Calculated properties

Crystal & Space group & Theory & Result \\
\hline
chalcopyrite MgSiP2 & I-42d & hybrid DFT (HSE06) & conventional cell volume (Z = 4) 332.8 Å³; volume per atom 20.80 Å³ \\
Sc3Hf2Si3 & Cmcm, No. 63 & DFT (r2SCAN) & conventional cell volume 601.6 Å³; number of atoms in the cell 32; volume per atom 18.80 Å³ \\
Ba3SnNb2O9 & P-3m1, No. 164 & PET-MAD-S 1.6 (machine-learned potential) & conventional cell volume 231.0 Å³; number of formula units Z 1 \\
ZrPt2In & Pmmm, No. 47 & hybrid DFT (HSE06) & conventional cell volume 74.08 Å³; number of formula units Z 1 \\
HgGa2S2 & R-3m, No. 166 & r2SCAN+rVV10 & conventional cell volume (hexagonal axes) 354.1 Å³; number of atoms in the cell 15; volume per atom 23.61 Å³ \\
double perovskite tricalcium tungstate & - & DFT (PBE) & conventional cell volume 263.2 Å³; number of atoms in the cell 20 \\
Ba3Mg4In4 & Immm, No. 71 & DFT (r2SCAN) & conventional cell volume (22 atoms) 701.8 Å³; volume per atom 31.90 Å³ \\
BaScP & P4/nmm, No. 129 & r2SCAN+rVV10 & conventional cell volume (6 atoms) 187.3 Å³ \\